We ran r2SCAN on YMgSn (space group I4/mmm, #139) and found that its absorptive part ε_2 of the interband dielectric function averaged from 800 to 2500 nm is 22.

We ran r2SCAN on La2RhGe (space group P21/m, #11) and found that its absorptive part ε_2 of the interband dielectric function averaged from 800 to 2500 nm is 25.

When V2CuAl (space group P4/mmm, #123) is calculated with r2SCAN, the absorptive part ε_2 of the interband dielectric function averaged from 800 to 2500 nm is 21.

When La2ScCu2 (space group P4/mbm, #127) is calculated with r2SCAN, the absorptive part ε_2 of the interband dielectric function averaged from 800 to 2500 nm is 53.

When Y2AgIn (space group Fm-3m, #225) is calculated with r2SCAN, the absorptive part ε_2 of the interband dielectric function averaged from 800 to 2500 nm is 30.

We ran r2SCAN on Ti5Si3N (space group P63/mcm, #193) and found that its absorptive part ε_2 of the interband dielectric function averaged from 800 to 2500 nm is 31.

We ran r2SCAN on Sr2Ir2Si2B (space group C2/m, #12) and found that its absorptive part ε_2 of the interband dielectric function averaged from 800 to 2500 nm is 15.

We ran r2SCAN on DyWC2 (space group Pnma, #62) and found that its absorptive part ε_2 of the interband dielectric function averaged from 800 to 2500 nm is 26.